* Hg2Ga2S3Te (Pm): DFT (LDA) formation energy -0.3 eV per atom
* BaGd2Sc2O7 (P42/mnm): DFT (r2SCAN) highest phonon frequency 717 cm-1, mean phonon frequency 302 cm-1, Debye temperature of the mean phonon frequency 579 K, widest phonon gap 63 cm-1, zero point energy 56.1 meV/atom, isochoric specific heat at 298 K 0.375 J/(g K)
* Ca3Al2Si3O12 (Ia-3d), magnesium incorporated on the aluminum sublattice, in the growth regime where the defect forms most readily: r2SCAN with HSE06 band edges (remark: further charges may be stable) formation energy with Fermi level at valence band top (charge +1) 1.87 eV, formation energy with Fermi level at valence band top (charge 0) 1.57 eV, formation energy with Fermi level at valence band top (charge -1) 3.02 eV
* SiC (P3m1), B on C's site, site 1b at 1/3 2/3 0.35: r2SCAN with HSE06 band edges (remark: further charges may be stable) zero phonon line (electron capture at charge 0) 1.68 eV, relaxation energy (electron capture at charge 0) 0.24 eV, mean phonon energy (electron capture at charge 0) 90 meV, lower bound on the Huang Rhys factor (electron capture at charge 0) 2.7, classical barrier to nonradiative capture (electron capture at charge 0) 2.11 eV, emission peak if radiative (electron capture at charge 0) 1.44 eV